Computed values

| Formula | Symmetry | Case | Functional | Remark | Result |
|---|---|---|---|---|---|
| Ti2NbSb2 | No. 36 | - | DFT (r2SCAN) | - | V_zz at the Nb nucleus -2.14 ×10²¹ V/m²; quadrupole asymmetry parameter for niobium 0.54; unsigned quadrupole coupling constant (QCC) of Nb 16.6 MHz; highest nuclear quadrupole resonance frequency of niobium 2.70 MHz |
| KRbSnI6 | No. 7 | - | DFT (r2SCAN) | doubtful | direction-averaged hole mass m_h (harmonic mean) 3.294 mₑ |
| LiVMo2Se6 | No. 193 | - | DFT (r2SCAN) | - | elastic shear modulus 29 GPa; Young's modulus 72 GPa |
| Ag2SnTe2Se | No. 36 | Se monovacancy (V_Se) | r²SCAN+rVV10 with HSE06 band edges | - | number of unpaired electrons in the 0 charge state 0.00; number of unpaired electrons in the -1 charge state 1; number of unpaired electrons in the -2 charge state 0.00 |
| Y4IrAl12 | Im-3m | - | DFT (r2SCAN) | - | volume 18.8 A^3/atom |
| Ag2GaBSe4 | No. 82 | - | DFT (r2SCAN) | - | elastic constant C16 0.3 GPa |
| Ni2IrPt2 | R-3m | - | DFT (r2SCAN) | - | density of states at the Fermi level with spin-orbit coupling 1.29 per eV per atom; E_coh with spin-orbit coupling 5.16 eV atom⁻¹ |
| RbTlCu2O2 | No. 115 | temperature: 300 | r²SCAN+U | - | lattice thermal conductivity along the c axis at 300 K (BTE, r2SCAN+U) 0.77 W/(m·K) |
| YZrInAl | P4mm | - | hybrid DFT (HSE06) | - | minimum optical phonon frequency ω_min at the Γ point (imaginary modes negative) 122.4 cm^-1 |
| BaSrZr2O6 | No. 38 | -2% (100) biaxial strain | DFT-PBEsol | - | unit-cell edge length a 8.393 Å; b-axis length 5.760 Å; length of lattice vector c 5.776 Å; ρ 5.987 g cm⁻³; avg. NN distance r_NN 2.219 Å; minimum distance from Ba to its nearest neighbors 2.880 Å |
| BaSr4InAl5 | No. 187 | - | DFT (r2SCAN) | - | elastic shear modulus 20.2 GPa; Young's modulus 50.7 GPa; Poisson ratio 0.25; ρ 3.69 g cm⁻³; bulk modulus B 34.2 GPa; universal elastic anisotropy index 0.05 |
| Li2PuTiF8 | No. 82 | - | r²SCAN+U | - | enthalpy of formation -3.65 eV atom⁻¹ |
| Hg2Zn3Se3Te2 | Cm | - | PET-OMAD-S+D3(BJ) (machine-learned potential) | - | bulk elastic modulus 57 GPa |
| Sr3MgCoO6 | No. 15 | - | r²SCAN+U | - | elastic constant C11 208 GPa; elastic constant C12 64.0 GPa; elastic constant C13 101 GPa; elastic constant C22 227 GPa; elastic constant C23 73.5 GPa; elastic constant C33 201 GPa |
| C5H9NOS | No. 14 | - | hybrid DFT (HSE06) | - | theoretical smallest valence-to-conduction band separation at the same k-point 5.08 eV; theoretical band gap with SOC 5.04 eV |
| Ba2NiPdO5 | No. 36 | - | r²SCAN+U | - | elastic constant C44 32.4 GPa; elastic constant C55 43.3 GPa; elastic constant C66 42.3 GPa |
| Zr4ZnP | No. 124 | - | DFT (r2SCAN) | - | C_abs/V of a small sphere in water (400–700 nm) 17 μm²/μm³; C_abs/V of a small sphere in water (700–1350 nm) 4.9 μm²/μm³ |
| monoclinic HfO2 | No. 14 | Si substitutional on Hf paired with a Si substitutional on Hf (Si_Hf–Si_Hf) | PBE0 | - | (+1/0) thermodynamic transition level above the valence band edge 1.31 eV; (0/-2) thermodynamic transition level above the valence band edge 5.19 eV |
| LBO (LiB3O5) | - | - | DFT (r2SCAN) | signs depend on the cell's orientation | d15 coefficient 2.8 pC/N; d24 coefficient 0.3 pC/N; d31 coefficient 3.1 pC/N; d32 coefficient -4.7 pC/N; d33 coefficient 3.6 pC/N |
| Bi2MnRuO8 | Cmmm | - | r²SCAN+U | - | bulk elastic modulus 159 GPa |
| Al3GaC2O2 | No. 42 | under uniaxial strain of -1.6% in the [010] direction | SCAN+rVV10 | - | volume 11.2 A^3/atom |
| Ba2CaWO6 | No. 12 | evaluated at temperature T = 300 K | DFT (r2SCAN) | - | cubic-to-harmonic force ratio in percent at classical thermal displacements 16; percentage contribution of four-phonon processes to the scattering of heat-carrying phonons 26; 100 × κ_C/(κ_P + κ_C) 27 |
| PbIn2UBr8 | P-1 | - | r²SCAN+U | - | absolute local spin moment on U including SOC 1.84 Bohr magnetons; total spin moment (SOC included) 1.90 μB per formula unit |
| IrRh | No. 166 | - | RPA@r²SCAN | - | enthalpy of formation -0.05 eV atom⁻¹ |
| delafossite LaCuO2 | No. 166 | migration of the Cu interstitial, ion charge: 1, path: the easiest | HSE06 on a learned potential's paths | - | migration barrier 0.60 eV |
| YInTeO6 | No. 163 | - | DFT (r2SCAN) | - | specific heat at constant volume at 298 K 0.395 J/g·K |
| MgZrBi2 | No. 123 | - | r²SCAN+rVV10 | - | density of states at the Fermi level with spin-orbit coupling 0.40 per eV per atom |
| CsCaTiF6 | No. 12 | - | r²SCAN+U | - | electron density-of-states effective mass 16 mₑ; effective density of states in the conduction band at 300 K 1.6e+21 per cm³; energy offset of the next same-spin conduction band 0.00 eV; ΔE from CBM to opposite-spin CBM 0.60 eV; hole eff. mass 35 mₑ; hole density-of-states effective mass 13 mₑ |
| LaInOSe2 | No. 129 | hole carriers | r²SCAN + spin-orbit coupling | The undoped crystal's own electrons and holes change the coefficient by 10 μV/K or more up to 10¹⁸ per cm³ at 900 K, and the second set's often at heavier doping and lower temperature too. Those values hang on the gap, and on giving electrons and holes the same relaxation time. r2SCAN usually makes a gap too narrow. HSE06 gives these bands a gap of 1.59 eV | maximum S²σ/τ at 300 K 4.6 ×10¹⁰ W/(m K² s); maximum S²σ/τ at 600 K 15 ×10¹⁰ W/(m K² s); maximum S²σ/τ at 900 K 26 ×10¹⁰ W/(m K² s) |
| CdSb2F8 | No. 12 | - | r²SCAN+rVV10 shifted to the HSE06 gap | - | threshold energy for direct absorption of 1 per micrometer 5.53 eV; theoretical absorption edge offset above E_g 0.08 eV; threshold energy for direct absorption of 10 per micrometer 5.98 eV; direct contribution to the absorption coefficient at 589 nm 0.00 per μm; ideal solar cell efficiency for a 0.5 μm thick absorber with direct absorption only 0.0 % |
| Y6SbP3Se2 | No. 12 | - | DFT (r2SCAN) | - | density of states at the Fermi level with spin-orbit coupling 0.31 per eV per atom |
| Na3AmSb2 | No. 164 | - | r²SCAN+rVV10 | - | DOS at the Fermi level 0.45 per eV per atom |